Q: What does r²SCAN give for BiGeF₇ (space group P2₁, No. 4)?
A: The cell volume V is 253.1 Å³ and the number of formula units Z is 2.

Q: What does r²SCAN give for Nd2Mn3CuGe4 (space group P-4m2)?
A: The unit-cell volume (Z = 1) is 186.4 Å³ and the volume per atom is 18.64 Å³.

Task: estimate the r²SCAN result for K₂MgCdAs₂ (space group P4̄m2, No. 115).
Answer: conventional cell volume 162.5 Å³ and number of formula units Z 1

Task: estimate the r²SCAN result for Ti4Pd20AgAu11In4 (space group P2/m).
Answer: unit cell volume 1286 Å³ and number of atoms in the cell 80

Q: What does r²SCAN give for La₂PtIn₈ (space group P4/mmm, No. 123)?
A: The cell volume is 280.3 Å³, the number of formula units Z is 1 and the volume per atom is 25.48 Å³.

Task: estimate the PBEsol result for LiFeN (space group Pmn2₁, No. 31).
Answer: unit cell volume 55.89 Å³ and number of formula units Z 2

Task: estimate the RPBE result for Li3SbO4 (space group Pmn21).
Answer: volume of the unit cell (Z = 2) 204.4 Å³ and volume per atom 12.77 Å³

Q: What does optB86b-vdW give for SiGeO4 (space group Pnc2)?
A: The cell volume is 102.7 Å³ and the number of formula units Z is 2.

Q: What does r²SCAN give for TiCoNi2 (space group P4/mmm)?
A: The unit cell volume is 45.57 Å³, the number of atoms in the cell is 4 and the volume per atom is 11.39 Å³.

Q: What does r²SCAN give for ZnAsP (space group Cm, No. 8)?
A: The unit cell volume (Z = 2) is 105.8 Å³.

Q: What does PET-MAD-S 1.6 (machine-learned potential) give for La₂RuSi (space group R3m, No. 160)?
A: The unit-cell volume (hexagonal axes) is 354.0 Å³ and the number of formula units Z is 3.

Q: What does PBEsol give for Au₂Ag (space group P6₃/mmc, No. 194)?
A: The volume of the conventional unit cell (6 atoms) is 102.8 Å³.

Task: estimate the PBEsol result for KTlPb₂Br₆ (space group R3, No. 146).
Answer: unit-cell volume (hexagonal axes) 1119 Å³ and number of formula units Z 3

Task: estimate the r²SCAN result for WNbC₂ (space group Pmm2, No. 25).
Answer: volume of the unit cell (Z = 1) 43.90 Å³

Task: estimate the r2SCAN+U+rVV10 result for Tl₂FeCl₅ (space group P4/mmm, No. 123).
Answer: unit cell volume 225.0 Å³, number of formula units Z 1 and volume per atom 28.13 Å³

Q: What does r²SCAN give for Pb₂OF₂ (space group P4₂/mcm, No. 132)?
A: The conventional cell volume (Z = 2) is 204.0 Å³.

Task: estimate the PET-MAD-S 1.6+D3(BJ) (machine-learned potential) result for AgInSeS (space group I2₁2₁2₁, No. 24).
Answer: cell volume (16 atoms) 410.0 Å³

Q: What does r2SCAN+rVV10 give for aluminum arsenate (AlAsO₄) (space group I4̄, No. 82)?
A: The conventional cell volume (12 atoms) is 188.9 Å³.

Q: What does r²SCAN give for Ca₂Sb (space group P4/nmm, No. 129)?
A: The unit cell volume (Z = 2) is 188.2 Å³.

Q: What does PBE give for Ni2GeSi (space group Pmc21)?
A: The cell volume V is 103.9 Å³ and the number of formula units Z is 2.

Q: What does r2SCAN+D4 give for CuGeSe₂Br (space group Pmn2₁, No. 31)?
A: The volume of the conventional unit cell is 248.2 Å³, the number of atoms in the cell is 10 and the volume per atom is 24.82 Å³.

Task: estimate the r²SCAN result for Na₂InGaTe₄ (space group Amm2, No. 38).
Answer: volume of the unit cell 577.7 Å³ and number of atoms in the cell 16

Q: What does r²SCAN give for VCrB₂ (space group Amm2, No. 38)?
A: The unit cell volume (Z = 2) is 68.64 Å³.

Task: estimate the LDA result for α-silver(II) fluoride.
Answer: unit-cell volume 156.1 Å³ and number of formula units Z 4

Task: estimate the PBEsol result for CrB-type yttrium monosilicide.
Answer: volume of the unit cell 168.6 Å³ and number of atoms in the cell 8

Q: What does LDA give for titanium (Ti) (space group P6/mmm, No. 191)?
A: The cell volume (3 atoms) is 47.61 Å³.

Task: estimate the r²SCAN result for Ag₂MgGeO₄ (space group Pc, No. 7).
Answer: volume of the unit cell (Z = 2) 220.8 Å³ and volume per atom 13.80 Å³

Q: What does WC give for HfO2 (space group P42/nmc)?
A: The unit cell volume (6 atoms) is 65.33 Å³.

Q: What does PET-OMAD-S (machine-learned potential) give for rock salt magnesium selenide (space group Fm3̄m, No. 225)?
A: The unit cell volume (Z = 4) is 161.6 Å³.

Q: What does r²SCAN give for cubic Laves phase LaPt₂?
A: The unit cell volume is 481.0 Å³ and the number of atoms in the cell is 24.

Task: estimate the r²SCAN result for lithium metaphosphate (LiPO₃) (space group Cc, No. 9).
Answer: volume of the unit cell (Z = 4) 275.4 Å³ and volume per atom 13.77 Å³

Task: estimate the r²SCAN result for Ba₄Al₆O₁₃ (space group P6₃mc, No. 186).
Answer: unit-cell volume (Z = 2) 805.9 Å³